Calculated properties

We ran PBEsol on PtCu2Al (P4/mmm) and found that its unit-cell volume (Z = 1) is 51.50 Å³. We ran r2SCAN on rhombohedral PbGe(BO3)2 (No. 148) and found that its conventional cell volume (hexagonal axes) is 330.9 Å³ and its number of formula units Z is 3.